{"compound": "arsenic pentafluoride", "space_group": "I4/m", "method": "PBE+D3", "cell volume V (12 atoms) [Å³]": 165.5}
{"compound": "Cu2Ge3O8", "space_group": "C2/m", "method": "SOGGA", "remark": "not the ground state", "cell volume [Å³]": 268.1, "number of formula units Z": 2}
{"compound": "Ca-Zn compound Ca5Zn3", "space_group": "I4/mcm", "method": "r²SCAN", "unit-cell volume [Å³]": 940.2, "number of formula units Z": 4}
{"compound": "ordered Ge0.5Si0.5C", "space_group": "P-4m2", "method": "PBE+D3", "cell volume [Å³]": 45.19, "number of atoms in the cell": 4, "volume per atom [Å³]": 11.30}